Calculated properties

P4/nmm ZrS(001) on F-43m GaSb(110) / r²SCAN+rVV10 with HSE06 band edges (remark: this method failed a lab check: a barrier's change between two metals on one substrate) / barrier height Φ_Bn 0.50 eV / barrier height Φ_Bp 0.12 eV
O15P5V (space group Pc) / r²SCAN+rVV10 / E_above_hull 121 meV per atom / cohesive energy of the solid 5.26 eV per atom / D_calc 2.79 g/cm³
C12H8O2 (space group P21/c) / r²SCAN+rVV10 / K/G 2.15 / longitudinal speed of sound 4.05 km/s / v_t 2.17 km/s / average sound speed v_avg 2.42 km/s / T_Debye 344 K / minimal lattice thermal conductivity (k_min) 1.1 W/mK
C5Nb3W2 (space group P-6m2) / MACE-MPA-0 (machine-learned potential) / lowest ω_opt(Γ) (< 0 if imaginary) 63.53 cm^-1
CoFe2Pd9 (space group P4/mmm) / DFT (r2SCAN) / d(log moment)/d(log volume) 0.08 / K 183 GPa
CsIn5S8 (space group C2/m), T/K = 300 / DFT (r2SCAN) / size of cubic forces relative to harmonic forces in per cent for classical thermal motion 19 / four-phonon percentage of the total scattering rate of heat-carrying phonons 29 / tunnelling contribution as a percentage of thermal conductivity 36
GeVO2 (space group R-3m), (0001) surface, ending in Ge over O and, on the other side, ending in O over V / DFT (r2SCAN) / avg. surface energy γ_s 0.42 J m⁻² / average tensile surface stress (τ_11 + τ_22)/2 -1.0 N/m
Ruddlesden–Popper Gd2Na2O10Ti3 / DFT (r2SCAN) / hole effective mass in the ab plane 1.8 m_e